Q: What does r2SCAN+rVV10 give for MgGe2P2Cl2 [R-3m] (temperature: 300)?
A: The largest principal value of the lattice thermal conductivity tensor at 300 K from r²SCAN with van der Waals interactions is 24.9 W/mK, the isotropic average of the lattice thermal conductivity tensor at 300 K without isotopic disorder (phonon Boltzmann equation, r2SCAN meta-GGA) is 20.14 W/mK, the four-phonon (4ph) share of scattering among the phonons responsible for heat transport at 300 K from the Peierls–Boltzmann equation in r2SCAN is 10.0 %, the phonon mean free path at 50% cumulative lattice thermal conductivity at 300 K (BTE, r2SCAN) is 71.0 nm, the κ_lat along the a axis at 300 K from the phonon Boltzmann equation in r2SCAN is 24.86 W/mK and the lattice thermal conductivity along the b axis at 300 K (BTE, r2SCAN) is 24.86 W/mK.

Q: What does r2SCAN+D4 give for MoO₃-II?
A: The largest principal value of the lattice thermal conductivity tensor at 300 K from r²SCAN with van der Waals interactions is 12.7 W/mK.